When Cs2Yb2AsP (P4mm) is calculated with r2SCAN+rVV10, the cesium 5p occupation number per atom is 5.9, the mean energy of the filled cesium 5p states measured from the Fermi level is -10.97 eV, the ytterbium 5d occupation number per atom is 1.6, the mean energy of the filled ytterbium 4f states measured from the Fermi level is -0.09 eV and the arsenic 4s occupation number per atom is 1.5.
We ran DFT-HSE06 on a vacancy on the aluminum sublattice (V_Al) in rhombohedral aluminium carbide (#166) (on the 6c site with fractional coordinates (0, 0, 0.29)) and found that its E(-2/-3) - E_VBM is 1.51 eV and its E_CBM - E(-2/-3) is 0.64 eV.
When tetragonal B2 Cr1 W1 (#119) is calculated with DFT-r2SCAN, the tungsten 5d occupation number per atom is 4.9, the mean energy of the filled tungsten 5d states measured from the Fermi level is -4.31 eV, the chromium 3d occupation number per atom is 5.1, the mean energy of the filled chromium 3d states measured from the Fermi level is -2.69 eV, the boron 2p occupation number per atom is 2.5 and the mean energy of the filled boron 2p states measured from the Fermi level is -5.58 eV.
We ran DFT-r2SCAN on a (101)-oriented monoclinic Ho5 Se5 Si1 surface (#12) and found that its workfunction is 3.4 eV.
We ran r2SCAN+rVV10 on monoclinic C₂H₇NO₃S (#14) and found that its nitrogen 2p occupation number per atom is 4.0, its occupied N 2p band center relative to the valence band maximum is -6.70 eV, its sulfur 3p occupation number per atom is 1.5 and its occupied S 3p band center relative to the valence band maximum is -5.79 eV.
We ran r2SCAN+rVV10 on tetragonal Ag1 K3 Se8 Sn3 (#125) and found that its distance to the convex hull is 1 meV per atom, its E_coh is 3.32 eV atom⁻¹, its density ρ is 4.60 g cm⁻³ and its DFT+SOC formation energy is -0.792 eV atom⁻¹. Experimentally, it has a density of 4.592 g/cm³ (tetragonal, single crystal, calculated from X-ray cell).
We ran DFT-r2SCAN on tetragonal Ge1 Ir2 La1 P1 (#129) and found that its lanthanum electric field gradient (V_zz) is 6.05 ×10²¹ V/m², its η_Q(La) is 0.00, its La quadrupolar coupling constant C_Q (absolute value) is 30.1 MHz, its highest pure quadrupole resonance frequency of lanthanum is 6.46 MHz, its germanium electric field gradient (V_zz) is -6.83 ×10²¹ V/m² and its η_Q(Ge) is 0.00.
When LaIrPd (Imma) is calculated with DFT-r2SCAN, the L* value is 79, the a* (CIELAB colour) is 1, the CIELAB b* is 4 and the CIE 1976 a,b chroma is 4.